Calculated properties

At the DFT (r2SCAN) level, SmAuIn (P-62m) shows a resistivity–mean free path product along the worst axis of 51.9 ×10⁻¹⁶ Ω m².
At the hybrid DFT (HSE06) level, Mg2CdSe3 (Cc) shows a calculated smallest direct gap of 2.83 eV, a crystallographic density Dx of 4.05 g/cm3 and a formation energy with respect to competing phases of 5 meV/atom.
At the DFT (r2SCAN) level, scheelite-type silver pertechnetate shows a linear pressure coefficient of Eg of -94.3 meV/GPa, a calculated dE_g/d ln V of 4.69 eV, a calculated hydrostatic deformation potential of the lowest direct gap (dE/d ln V) of 3.88 eV and an incompressibility K of 49.8 GPa.
At the r²SCAN, corrected for spin-orbit coupling level, europium(III) tungstate (Eu2W3O12) (C2/c) shows a formation energy per atom of -2.65 eV/atom.
At the DFT (r2SCAN) level, Dy5Ni2Sb (I4/mcm) shows a total e–ph coupling constant of 0.72, a Σλ_ν/λ for the three lowest phonon branches (ν = 1–3) of 35 %, a superconducting Tc without 4f moments of 1.8 K, a superconducting transition temperature from an anisotropic calculation without 4f moments of 2.0 K, a McMillan superconducting critical temperature in the absence of 4f moments of 2.1 K and an Allen–Dynes Tc neglecting 4f magnetic moments of 2.2 K.
According to r²SCAN+rVV10, Na8Au3 (R-3m) has a bulk elastic modulus of 24 GPa.
At the optB86b-vdW level, Nb6Ni7 (R-3m) shows a near-Fermi-level density of states (DOS, window half-width ≈ 0.4 eV) of 1.135 states/eV per atom.
At the hybrid DFT (HSE06) level, NiAgBi4 (P4/mmm) shows a formation energy per atom of 0.05 eV/atom.
At the r²SCAN+rVV10 level, RbBa2USe5 (Immm) shows a hole eff. mass (b direction) of 0.44 m_e, a hole effective mass along c of 6.0 m_e and an effective mass of holes in the a direction of 7.3 m_e.
At the r²SCAN+rVV10 shifted to the HSE06 gap level, K2MgBr3F (Immm) shows a n (E ∥ a, λ = 589 nm) of 1.66, a refractive index along the b axis at 589 nm of 1.73 and a refractive index along the c axis at 589 nm of 1.73.
According to DFT (r2SCAN), LaPd2ZnGa (I-4m2) has a DOS(EF) of 0.54 per eV per atom.
At the r²SCAN+U level, CoCrO3 (R-3) shows a Co 3d electron count per atom (filled states) of 7.1, a centroid of the occupied Co 3d PDOS (E_VBM = 0) of -2.51 eV, a Cr 3d electron count per atom (filled states) of 4.1, a centroid of the occupied Cr 3d PDOS (E_VBM = 0) of -2.20 eV, an O 2p electron count per atom (filled states) of 5.0 and a centroid of the occupied O 2p PDOS (E_VBM = 0) of -3.82 eV.
According to DFT (r2SCAN), Sr2Au3Ga4Si2 (Cmmm) has a C11 of 109 GPa, a C12 of 73.9 GPa, a C13 of 46.5 GPa, a C22 of 134 GPa, a C23 of 52.7 GPa and a C33 of 110 GPa.
At the r²SCAN with spin–orbit coupling level, Ti2O(PO4)2 (P-1) shows a spin splitting of the valence band of 0.00 meV, a valence-band spin-splitting strength αv of 0.00 eV Å, a spin splitting ΔCB of 0.00 meV and a linear spin-splitting coefficient of the conduction band of 0.00 eV Å.
When LiTaO3 (R3c) is measured, the band gap is 4.8 eV. At the DD-RSH-CAM with spin-orbit coupling level, ferroelectric LiTaO3 (R3c) (on the r2SCAN structure) shows a calculated band gap of 6.47 eV.
At the DFT (r2SCAN) level, CsCl-type yttrium arsenide shows a near-Fermi-level density of states (DOS, window half-width ≈ 0.2 eV) of 0.382 states/eV per atom and an avg. Fermi velocity vF of 4.091 10⁵ m/s.
According to DFT (r2SCAN), α-iron tetraphosphide has a Fe rms displacement from equilibrium along a, ⟨u_a²⟩^(1/2), at 298 K of 0.050 angstrom, a u_rms(Fe) along b at 298 K of 0.051 angstrom, a Fe c-axis RMS displacement at 298 K of 0.052 angstrom, a P rms displacement from equilibrium along a, ⟨u_a²⟩^(1/2), at 298 K of 0.059 angstrom, a u_rms(P) along b at 298 K of 0.059 angstrom and a P c-axis RMS displacement at 298 K of 0.060 angstrom.
According to DFT (r2SCAN), Sc4Ni2Pd (R-3m) has a mean interband ε″ (800–2500 nm) of 34.
At the r²SCAN with HSE06 band edges level, F_O in maricite-type AgMgVO4 (4c position, (x, y, z) = (0.38, 0.25, 0.71)) (remark: further charges may be stable) shows an E(1+/0) - E_VBM of 2.62 eV and an E_CBM - E(1+/0) of 1.19 eV.
At the DFT (r2SCAN) level, CoCr4Te8 (P-3m1) shows an absolute local spin moment on Co including SOC of 0.71 μB, an absolute local spin moment on Cr including SOC of 3.14 μB, an absolute local spin moment on Te including SOC of 0.19 μB and a total spin moment M_spin with spin–orbit coupling (SOC) of 11.76 μB per formula unit.
According to r²SCAN+U, TlNiAsO4 (R-3) has an electron effective mass in the ab plane of 0.85 m_e and an electron effective mass along c of 3.7 m_e.
According to r²SCAN with HSE06 band edges, La on Ca's site in Ca2ScSbO6 (P21/c) (in the growth that favours it most) has a defect formation energy ΔHD,q (q = +1, EF = EV) of -3.17 eV and a defect formation energy ΔHD,q (q = -1, EF = EV) of 6.72 eV.
According to r²SCAN+rVV10 with HSE06 band edges, Mn_Cu in Cu2SiTe3 (Cc) (4a site, fractional coordinates 0.01, 0.25, 0.5, growth limit where the defect forms most readily) has a defect formation energy ΔHD,q (q = 0, EF = EV) of 1.17 eV and a defect formation energy ΔHD,q (q = -1, EF = EV) of 2.28 eV.
According to DFT (r2SCAN), the (11-23) face of Ga5Al3SiO14 (R3) has a surface energy of 1.40 J m⁻².